First-principles data

Formula	Space group	Functional	Remark	Result
orthorhombic GdOs2CP	Cmcm, No. 63	DFT (r2SCAN)	-	density of states at the Fermi energy including spin-orbit interaction 0.34 per eV per atom
orthorhombic HfWSi	Pnma, No. 62	DFT (r2SCAN)	-	density of states at the Fermi energy including spin-orbit interaction 0.33 per eV per atom; cohesive energy including spin-orbit coupling 6.75 eV per atom
orthorhombic PmYbS3	Cmcm, No. 63	DFT (r2SCAN)	4f levels left out	density of states at the Fermi energy including spin-orbit interaction 0.25 per eV per atom
Mn3Te2Se2	C2/m	DFT (r2SCAN)	-	density of states at the Fermi energy including spin-orbit interaction 0.40 per eV per atom
Sr2In3Sn	Cm	DFT (r2SCAN)	-	density of states at the Fermi energy including spin-orbit interaction 0.38 per eV per atom
orthorhombic Y3Pt4Sn4	Immm, No. 71	DFT (r2SCAN)	-	density of states at the Fermi energy including spin-orbit interaction 0.41 per eV per atom
cubic TiCoRuSn	F-43m, No. 216	DFT (r2SCAN)	-	density of states at the Fermi energy including spin-orbit interaction 0.37 per eV per atom
Ca4PtAu3	Pmm2	DFT (r2SCAN)	-	density of states at the Fermi energy including spin-orbit interaction 0.44 per eV per atom
MgIn12Bi3	P4/mmm	DFT (r2SCAN)	-	density of states at the Fermi energy including spin-orbit interaction 0.46 per eV per atom